Simulation summary

Formula, Symmetry, Functional, Result
C8H8Cl2CoN4S2, No. 15, r²SCAN+rVV10, Co-site Vzz -4.74 ×10²¹ V/m²; Co quadrupolar asymmetry parameter ηQ 0.77; abs(CQ) for Co 48.2 MHz; highest Co NQR frequency 9.66 MHz; S-site Vzz 18.8 ×10²¹ V/m²; S quadrupolar asymmetry parameter ηQ 0.71
Zr3Ru, Immm, DFT (r2SCAN), Ru-site Vzz -4.75 ×10²¹ V/m²; Ru quadrupolar asymmetry parameter ηQ 0.43; abs(CQ) for Ru 52.8 MHz; highest Ru NQR frequency 15.3 MHz